Calculated properties

Calculations on MgTi3Pd12 [P4/mmm, No. 123] with r2SCAN meta-GGA yield a volume of the unit cell of 238.1 Å³, a number of formula units Z of 1 and a volume per atom of 14.88 Å³.
Calculations on Eu3GaP3 [Cmce] with PBE+U yield a unit-cell volume of 1463 Å³ and a number of atoms in the cell of 56.
Calculations on AsNbO4 [I41/a] with SevenNet-0 (machine-learned potential) yield a unit cell volume (24 atoms) of 292.4 Å³.
With DFT (PBE), we obtain for hcp Co a unit cell volume of 21.72 Å³ and a number of atoms in the cell of 2.
With PBE0, we obtain for KSO4 [P-1, No. 2] (remark: doubtful: it relaxed to a cell whose proportions differ from the given one's by over 8%) a volume of the conventional unit cell (12 atoms) of 196.1 Å³ and a volume per atom of 16.34 Å³.
Calculations on CaCdF4 [Pmmn, No. 59] with PET-MAD-S 1.6+D3(BJ) (machine-learned potential) yield a unit cell volume (12 atoms) of 157.1 Å³.
Calculations on Ir2B [P63/mmc, No. 194] with r2SCAN meta-GGA yield a volume of the conventional unit cell (6 atoms) of 71.04 Å³.
Calculations on Ta2V3CN4 [P3m1, No. 156] with PET-OMat-S (machine-learned potential) yield a volume of the conventional unit cell of 97.11 Å³ and a number of atoms in the cell of 10.
With optPBE-vdW, we obtain for ZrNiGe [P4/nmm, No. 129] a volume of the unit cell of 97.05 Å³ and a number of formula units Z of 2.
With r2SCAN meta-GGA, we obtain for Ag3Si [P63/mmc, No. 194] a volume of the conventional unit cell of 133.4 Å³ and a number of atoms in the cell of 8.
Calculations on Fe2Co9Cu [P4/mmm, No. 123] with PET-OMat-S (machine-learned potential) yield a cell volume V of 132.9 Å³, a number of atoms in the cell of 12 and a volume per atom of 11.08 Å³.
Calculations on CuSnOF7 [P21/c, No. 14] with r2SCAN+rVV10 yield a cell volume (Z = 4) of 508.4 Å³ and a volume per atom of 12.71 Å³.
With DFT (PBE), we obtain for Cd3SSeTe [P3m1, No. 156] a volume of the conventional unit cell (Z = 1) of 183.3 Å³.
Calculations on CsCl-type SiCo [Pm-3m, No. 221] with MACE-MPA-0 (machine-learned potential) yield a unit cell volume of 20.81 Å³ and a number of atoms in the cell of 2.
With HSE06 hybrid DFT, we obtain for Cu2Al3 [I4/mmm, No. 139] a unit cell volume (10 atoms) of 142.1 Å³.
Calculations on CSi7 [R3m, No. 160] with DFT (PBEsol) yield a unit cell volume (hexagonal axes, 24 atoms) of 421.1 Å³ and a volume per atom of 17.54 Å³.